Compound  Space group  Theory  Result
monoclinic PtCo6W3Nb3  Cm  PET-OMat-S (machine-learned potential)  unit cell volume (Z = 2) 357.3 Å³; volume per atom 13.74 Å³
monoclinic Ge3Sc2Se3Te3  C2/m  optB88-vdW  unit cell volume (Z = 2) 580.6 Å³; volume per atom 26.39 Å³
triclinic NiCu3F6  P-1  r²SCAN+U  unit cell volume (10 atoms) 135.9 Å³; volume per atom 13.59 Å³
hexagonal Cu2Ti  P6/mmm  optB86b-vdW  unit cell volume 39.15 Å³; number of formula units Z 1
V2Ni2PtPd  Pmm2  CHGNet 0.3.0 (machine-learned potential)  unit cell volume 78.70 Å³; number of atoms in the cell 6; volume per atom 13.12 Å³
monoclinic Ni2RuPtSi4  Pm  PET-OMat-S (machine-learned potential)  unit cell volume 107.4 Å³; number of atoms in the cell 8
Cd3AsCl3  Pm  vdW-DF3-opt2  unit cell volume 207.4 Å³; number of atoms in the cell 7
monoclinic Cr5RbO8  C2/m  r²SCAN+U  unit cell volume 317.0 Å³; number of formula units Z 2; volume per atom 11.32 Å³
CaZr2Pd2  I4/mmm  PET-OMAD-S (machine-learned potential)  unit cell volume 226.2 Å³; number of atoms in the cell 10; volume per atom 22.62 Å³
orthorhombic Al2RhW  Cmmm  r²SCAN  unit cell volume 114.4 Å³; number of formula units Z 2
tetragonal Zn2AsI  I-42d  HSE06  unit cell volume (Z = 4) 447.5 Å³; volume per atom 27.97 Å³
trigonal GaCoYTe5  P3m1  r²SCAN+rVV10  unit cell volume (8 atoms) 228.7 Å³